Computed values

At the DFT-r2SCAN level, hafnium germanate (space group I4_1/amd, tetragonal) shows a mean electron effective mass of 0.49 m_e. According to SCAN, InAlP2 (space group P3m1, trigonal) (-3% biaxial strain in the (0001) plane) has a mean electron effective mass of 0.35 m_e. According to DFT-PBE, AlBN2 (space group P-4m2, tetragonal) (+4.5% shear strain between [001] and [100]) has a mean electron effective mass of 0.41 m_e. At the r2SCAN+rVV10 level, LiBaP (space group P6_3/mmc, hexagonal) shows a mean electron effective mass of 0.45 m_e.